DFT results

| crystal | space group | functional | remark | result |
|---|---|---|---|---|
| Rb4CsI5 | Immm | PBEsol | - | unit-cell volume (20 atoms) 1002 Å³ |
| cubic WO3 | - | r2SCAN | - | unit-cell volume 54.72 Å³; number of atoms in the cell 4 |
| delta-Ni2Al3 | - | PBE | - | unit-cell volume 69.42 Å³; number of formula units Z 1 |
| rock-salt RbH | #225 | HSE06 | - | unit-cell volume 218.2 Å³; number of formula units Z 4 |
| HfZr2S6 | #12 | rev-vdW-DF2 | - | unit-cell volume 400.4 Å³; number of formula units Z 2 |
| SmCrO4 | I41/amd | r2SCAN | - | unit-cell volume (Z = 4) 332.4 Å³; volume per atom 13.85 Å³ |
| Yb2Ni4SnPb | #123 | r2SCAN | doubtful | unit-cell volume (Z = 2) 276.9 Å³ |
| Li2YLuS4 | I-4m2 | r2SCAN | - | unit-cell volume (16 atoms) 319.6 Å³; volume per atom 19.98 Å³ |
| W | #229 | LDA | - | unit-cell volume 31.01 Å³; number of atoms in the cell 2 |
| Ta3Ir | #223 | PBEsol | - | unit-cell volume 133.5 Å³; number of atoms in the cell 8 |
| Rb2VW3O12 | #12 | r2SCAN+U | - | unit-cell volume (Z = 2) 529.6 Å³; volume per atom 14.71 Å³ |
| Mo4Rh | #166 | r2SCAN+SOC | - | unit-cell volume (hexagonal axes) 230.3 Å³; number of formula units Z 3 |
| LaO(OH) | #4 | r2SCAN+rVV10 | - | unit-cell volume 104.7 Å³; number of atoms in the cell 8 |
| ordered ZnSe0.5Te0.5 | #3 | PBEsol | - | unit-cell volume (12 atoms) 270.8 Å³ |
| V2CuSn | #123 | r2SCAN | - | unit-cell volume 122.5 Å³; number of formula units Z 2; volume per atom 15.31 Å³ |
| Cu2Be2O5 | Pm | r2SCAN | - | unit-cell volume (Z = 14) 1173 Å³; volume per atom 9.310 Å³ |
| Rb4HgP2 | #166 | PET-OMAD-S (machine-learned potential) | - | unit-cell volume (hexagonal axes) 815.1 Å³; number of atoms in the cell 21; volume per atom 38.81 Å³ |
| Ru3Mo | #221 | AM05 | - | unit-cell volume 55.22 Å³; number of atoms in the cell 4 |
| NiSn2P3 | Cm | PBEsol | - | unit-cell volume 515.2 Å³; number of formula units Z 4 |
| BaSbAs | #38 | PET-MAD-S 1.6 (machine-learned potential) | - | unit-cell volume 390.6 Å³; number of atoms in the cell 12 |
| Rh4NiMn5 | #156 | r2SCAN | - | unit-cell volume (10 atoms) 142.2 Å³ |
| Fe4Al3Ge | #229 | r2SCAN | - | unit-cell volume (Z = 2) 183.9 Å³ |
| BaCuS2 | Cmce | r2SCAN | - | unit-cell volume (Z = 8) 697.3 Å³; volume per atom 21.79 Å³ |
| Ti4C3Si | #25 | MS-PBEl | - | unit-cell volume (Z = 1) 100.1 Å³ |